Simulation summary

Crystal  Space group  Case  Theory  Remark  Result
AlPd₄Sn  Pnma  -  r2SCAN meta-GGA  -  formation enthalpy -0.65 eV/atom
NaO₆ScTi₂  R3̄  -  PBE0  without LO-TO splitting  highest Γ-point phonon frequency 714 cm⁻¹
BaGa₂Pd₂Y  P3̄m1  -  r2SCAN meta-GGA  -  gallium 4s occupation number per atom 1.4; barycentre of the filled part of the Ga 4s band referenced to the Fermi energy -6.27 eV; gallium 4p occupation number per atom 2.4; barycentre of the filled part of the Ga 4p band referenced to the Fermi energy -2.14 eV
BeMgP₄Sn₂  I4̄  Sᵢ defect  the study of a defect in HSE06 (with r2SCAN's lattice and size correction)  -  E_C − E_D (HSE06) 1.74 eV; HSE06 depth of the defect's deepest level from the nearer band edge 0.16 eV
Cu2CdGeTe4  I-42m  Pr on Cd's site, in the growth that favours it most  r2SCAN+rVV10 with HSE06 band edges  -  formation energy at the VBM for charge state +1 1.29 eV; formation energy at the VBM for charge state 0 1.96 eV; formation energy at the VBM for charge state -1 3.02 eV
Sr2Ir3Sn  R-3m  -  r2SCAN meta-GGA  metallic, and in good metals electrons carry most of the heat  K/G 2.56; compressional wave velocity 4.05 km/s; transverse wave speed c_T 2.05 km/s; Debye velocity 2.30 km/s; Debye temperature 250 K; minimum lattice thermal conductivity κ_min 0.61 W/mK
CdPo (1 0 0)  F4̄3m  -  r2SCAN+rVV10  -  surface energy per unit area 0.34 J/m²
Co₄Ge₆Mn  I4̄2m  -  r2SCAN meta-GGA  -  net spin moment 0.45 Bohr magnetons per atom